Calculated properties

Rb2Tl2PbCl6 (C2/m)
functional: r²SCAN+rVV10 shifted to the HSE06 gap
refractive index at 589 nm (at 33° from c): 1.87
refractive index at 589 nm (at 53° from a): 1.91
refractive index at 589 nm (along b): 1.91

C18H16Cl2N4Pd (P-1)
functional: r²SCAN+rVV10 shifted to the HSE06 gap
refractive index at 589 nm (nearly perpendicular to the ac plane): 1.68
refractive index at 589 nm (at 37° from a): 1.87
refractive index at 589 nm (at 26° from c): 2.01

lanthanum calcium oxyborate (Cm)
functional: r²SCAN shifted to the HSE06 gap
refractive index at 589 nm (at 15° from c): 1.72
refractive index at 589 nm (along b): 1.73
refractive index at 589 nm (at 27° from a): 1.75

Fr2AsCl5 (I4mm)
functional: r²SCAN+rVV10 shifted to the HSE06 gap
refractive index at 589 nm (across c): 1.92
refractive index at 589 nm (along c): 1.75

C18H18ClNOS (P-1)
functional: r²SCAN+rVV10 shifted to the HSE06 gap
refractive index at 589 nm (at 40° from b): 1.71
refractive index at 589 nm (perpendicular to the ab plane): 1.95
refractive index at 589 nm (at 29° from a): 2.05

RbCuInBr6 (P1)
functional: r²SCAN+rVV10 shifted to the HSE06 gap
refractive index at 589 nm (at 8° from c): 2.04
refractive index at 589 nm (at 36° from b): 2.27
refractive index at 589 nm (at 13° from a): 2.63

BaCu2Se2 (Fddd)
functional: r²SCAN shifted to the HSE06 gap
refractive index at 589 nm (along a): 3.23
refractive index at 589 nm (along b): 3.23
refractive index at 589 nm (along c): 3.85

La4N2Se3 (Pnma)
functional: r²SCAN+rVV10 shifted to the HSE06 gap
refractive index at 589 nm (along a): 2.76
refractive index at 589 nm (along b): 2.86
refractive index at 589 nm (along c): 2.78

AgAu (Pmma)
functional: r2SCAN
remark: doubtful: two programs disagree under PBEsol
refractive index at 589 nm: 0.505
refractive index at 193 nm: 1.167

SrCaSi (Pnma)
functional: r²SCAN shifted to the HSE06 gap
refractive index at 589 nm (along a): 4.68
refractive index at 589 nm (along b): 3.80
refractive index at 589 nm (along c): 4.41

KCuCdS2 (P2/c)
functional: r²SCAN+rVV10 shifted to the HSE06 gap
refractive index at 589 nm (perpendicular to the bc plane): 2.23
refractive index at 589 nm (along b): 2.24
refractive index at 589 nm (along c): 2.30

RbTlIrF6 (P-31c)
functional: r²SCAN shifted to the HSE06 gap
refractive index at 589 nm (across c): 1.90
refractive index at 589 nm (along c): 1.76

Na4Sc3NpS8 (R-3m)
functional: r²SCAN shifted to the HSE06 gap
refractive index at 589 nm (across c): 2.92
refractive index at 589 nm (along c): 2.31

C7H2AgI3O2 (P21/c)
functional: r²SCAN+rVV10 shifted to the HSE06 gap
refractive index at 589 nm (nearly perpendicular to the bc plane): 1.99
refractive index at 589 nm (along b): 2.08
refractive index at 589 nm (at 4° from c): 2.20

PbYbF7 (P21)
functional: r²SCAN shifted to the HSE06 gap
refractive index at 589 nm (at 11° from a): 1.49
refractive index at 589 nm (along b): 1.50
refractive index at 589 nm (at 23° from c): 1.51

C6H6CuN8O4 (P21/c)
functional: r²SCAN+rVV10 shifted to the HSE06 gap
refractive index at 589 nm (at 23° from a): 1.64
refractive index at 589 nm (along b): 1.72
refractive index at 589 nm (at 35° from c): 1.74

Na3BiPu2Te6 (C2/m)
functional: r²SCAN+rVV10 shifted to the HSE06 gap
refractive index at 589 nm (nearly perpendicular to the ab plane): 2.79
refractive index at 589 nm (at 32° from a): 3.06
refractive index at 589 nm (at 32° from b): 3.13

Cs3PaSe4 (Cmmm)
functional: r²SCAN+rVV10 shifted to the HSE06 gap
refractive index at 589 nm (along a): 2.18
refractive index at 589 nm (along b): 2.45
refractive index at 589 nm (along c): 2.42

BaPdV2O8 (P-3)
functional: r²SCAN shifted to the HSE06 gap
refractive index at 589 nm (across c): 2.36
refractive index at 589 nm (along c): 2.30

AgCuHgI4 (P222)
functional: r²SCAN+rVV10 shifted to the HSE06 gap
refractive index at 589 nm (along a): 2.68
refractive index at 589 nm (along b): 2.48
refractive index at 589 nm (along c): 2.63

K3BeZr6Cl15 (C2/c)
functional: r²SCAN+rVV10 shifted to the HSE06 gap
refractive index at 589 nm (at 41° from a): 2.41
refractive index at 589 nm (along b): 2.42
refractive index at 589 nm (at 39° from c): 2.43

Na3P4 (R-3c)
functional: r²SCAN shifted to the HSE06 gap
refractive index at 589 nm (across c): 3.05
refractive index at 589 nm (along c): 2.54

CsLiBeH4 (P21/m)
functional: r²SCAN shifted to the HSE06 gap
refractive index at 589 nm (at 25° from a): 1.66
refractive index at 589 nm (along b): 1.67
refractive index at 589 nm (at 27° from c): 1.68

YAsTe (Pnma), +3% shear strain between [001] and [100]
functional: PBEsol
refractive index at 589 nm: 2.892
refractive index at 193 nm: 1.321
extinction coefficient at 193 nm: 2.280